{"formula": "AgMgEr", "sg": "P-62m", "xc": "a learned potential, harmonic, on a structure that the potential relaxed and DFT didn't", "upper edge divided by lower edge of the lowest-frequency gap in the phonon spectrum computed with a machine-learning force field (1 without a gap)": 1.64, "EZP (ML potential) [meV/atom]": 23.6, "MLIP vibrational entropy S_vib at 298 K [J/(mol K)]": 124.2}
{"formula": "Tl4TeSe2", "sg": "Cmcm", "xc": "r2SCAN+rVV10", "E_above_hull [meV/atom]": 32, "cohesive energy Ec [eV/atom]": 2.82, "DOS at the Fermi level [per eV per atom]": 0.13, "γ_band [mJ/(mol K²)]": 2.24, "density [g/cm3]": 8.05, "E_form (SOC) [eV/atom]": -0.293}